DFT results

orthorhombic AgIn₂SbTe₂ (space group Cmc2₁), valence-band holes; HSE06 + spin-orbit coupling; Seebeck coefficient at 600 K and a carrier concentration of 1e+18 cm⁻³ 233 μV/K; Seebeck coefficient at 600 K and a carrier concentration of 1e+19 cm⁻³ 334 μV/K; Seebeck coefficient at 600 K and a carrier concentration of 1e+20 cm⁻³ 168 μV/K; Seebeck coefficient at 600 K and a carrier concentration of 1e+21 cm⁻³ 47 μV/K
Sc2Fe3Al (space group P63/mmc); r²SCAN; total magnetic moment per atom 0.00 μ_B/atom
orthorhombic W₂O₃(PO₄)₂ (space group Pnma), Li interstitial (Liᵢ), in the growth that favours it most; r2SCAN with HSE06 band edges (remark: further charges may be stable); defect formation energy of the +1 charge state for EF at the valence band edge -3.03 eV; defect formation energy of the 0 charge state for EF at the valence band edge 0.12 eV
Ta11Ru4 (space group P42/mnm); PBEsol; ΔHf -0.25 eV/atom
orthorhombic BaLaMg₂ (space group Pmm2); r²SCAN; interband part of Im ε(ω) at a photon energy of 3 eV 7.9; interband part of Im ε(ω) at a photon energy of 5 eV 3.3
Mg2NbN3 (space group C2/c), at 300 K; r²SCAN; wavenumber below which modes carry 50% of the heat in a polycrystal with 100 nm grains 119 1/cm; wavenumber below which modes carry 90% of the heat in a polycrystal with 100 nm grains 298 1/cm
rhombohedral Ni₃InSnS₂ (space group R3̄m); r²SCAN; C11 124 GPa; C12 60.4 GPa; C13 54.7 GPa; C33 136 GPa; C44 43.4 GPa; C14 -7.7 GPa
WZnAl2 (space group I4/mmm); r²SCAN; ΔHf -0.15 eV/atom
SmMgPO (space group R-3m); PBEsol; volumetric mass density 5.079 g/cm^3; ⟨dNN⟩ 2.361 Å; lattice parameter a 4.052 Å; cell parameter along the c axis 30.57 Å; ⟨d⟩ from the Sm site to its 4 NNs 2.360 Å
K4Ac3PaS8 (space group R-3m); r2SCAN+rVV10; total magnetic moment per atom 0.00 μ_B/atom
monoclinic Zn₃Mo₂O₉ (101) deposited on TiO₂ (110) [P4₂/mnm]; r2SCAN+rVV10; work of separation W_sep 0.925 J/m²; shortest interatomic distance across the interface 1.80 Å; interface dipole -0.0529 eV
AuGe (space group Fddd); r²SCAN; resistivity–mean free path product along the worst axis 9.78 ×10⁻¹⁶ Ω m²